Y5Si2B8 (P4/mbm) was studied in r2SCAN, where its bulk modulus equals 129 GPa. SnZnCdSb₂Te (P3m1) (temperature: 300) was studied in scattering in proportion to the density of states in r2SCAN, where its S (undoped, T = 300 K, τ⁻¹ ∝ DOS) equals -98 uV/K. intermetallic Fe₆CoNi₅ (P2/m) (at 6 GPa) was studied in PBEsol, where its net magnetization equals 1.61 μ_B/atom. ordered Mg₀.₅Hg₀.₅O (R3̄m) was studied in DD-RSH-CAM, where its computed min. direct gap equals 4.743 eV.